Computed values

r²SCAN run on MgSc₂Sn₂ in Cmc2₁, orthorhombic finished: calculated electronic band gap E_g with SOC included = 0.00 eV
vdW-DF3-opt1 run on SiTa₂ in I4/mcm, tetragonal, +0.8% [110] uniaxial strain finished: mean atomic volume = 16.0 A^3/atom
GGA-PBEsol run on In₂MgO₆Zn₂ in R3m, rhombohedral, +2% (112̄0) biaxial strain finished: strain-induced change in total energy = 5.614 meV per atom, average in-plane stress (tensile positive) = 3.571 GPa
AK13 run on CuORb in I4/mmm, tetragonal finished: calculated minimum direct band gap = 2.274 eV
r2SCAN with HSE06 band edges run on CaO₂₁P₆Ta₂ in C2/m, monoclinic, Ca-site vacancy (remark: further charges may be stable) finished: 0–0 transition energy for electron capture starting from charge state -1 = 2.09 eV, Franck–Condon relaxation energy on electron trapping by the -1 charge state = 1.37 eV, average phonon energy ⟨ħω⟩ for electron trapping at a defect of charge -1 = 106 meV, classical energy barrier to non-radiative electron capture by the defect in charge state -1 = 0.09 eV
r²SCAN run on NiPt₅Zn₆ in P2/m, monoclinic finished: main component V_zz of the EFG tensor at Ni = 2.37 ×10²¹ V/m², (V_xx − V_yy)/V_zz at the Ni site = 0.28, magnitude of C_Q(Ni) = 9.30 MHz, position of the highest-frequency peak in the nickel NQR spectrum = 4.71 MHz
r²SCAN run on AuNb₆Ti in Amm2, orthorhombic finished: ⟨V_Bader⟩(Ti) = 11.7 Å3, ⟨V_Bader⟩(Nb) = 17.7 Å3, ⟨V_Bader⟩(Au) = 23.5 Å3
r²SCAN run on Mg₅TiZn₆ in Cmmm, orthorhombic finished: intraband plasma frequency = 4.20 eV, rms electron group velocity at E_F = 5.39 ×10⁵ m/s, ρλ = 16.9 ×10⁻¹⁶ Ω m², ħω_p,min = 3.86 eV, ω_p,max = 4.73 eV, resistivity × MFP along the best axis = 14.6 ×10⁻¹⁶ Ω m²